Calculated properties

compound; symmetry; theory; remark; result
TmTh₂Pt₂AgPbSn₂; P3m1; HSEsol; -; "conventional cell volume (9 atoms) 225.7 Å³; volume per atom 25.08 Å³"
GeHf₂N₄; Pm; DFT (PBE); -; "conventional cell volume 211.5 Å³; number of atoms in the cell 14; volume per atom 15.11 Å³"
PbZnSeTe; Cc; PET-OMAD-S (machine-learned potential); -; conventional cell volume (16 atoms) 451.7 Å³
LiTb₂Pd₅; I4/mmm; r2SCAN meta-GGA; -; conventional cell volume (Z = 2) 274.1 Å³
Pd₄GeSi; C2/m; PET-OMAD-S (machine-learned potential); doubtful; conventional cell volume (12 atoms) 186.5 Å³
dysprosium disulfide; P4/nmm; r2SCAN meta-GGA; -; "conventional cell volume 117.7 Å³; number of atoms in the cell 6; volume per atom 19.61 Å³"
Ba5Bi2O2; P4/mmm; DFT (PBEsol); -; "conventional cell volume (9 atoms) 298.2 Å³; volume per atom 33.14 Å³"
C₁₆H₂₈N₂O₂Zn; C2; r2SCAN+D3(BJ); -; "conventional cell volume 1664 Å³; number of atoms in the cell 196; volume per atom 8.489 Å³"
La₂Ni₄Sb₂CN; C2/m; DFT (PBEsol); -; "conventional cell volume (Z = 2) 322.4 Å³; volume per atom 16.12 Å³"
YAuZn; P6₃/mmc; DFT (PBE); -; "conventional cell volume 125.6 Å³; number of formula units Z 2"
ZnMg; P4/mmm; PET-OMAD-S (machine-learned potential); doubtful; conventional cell volume (2 atoms) 34.43 Å³
CaAg6Cl8; P-3; r2SCAN+rVV10; -; "conventional cell volume 337.5 Å³; number of atoms in the cell 15"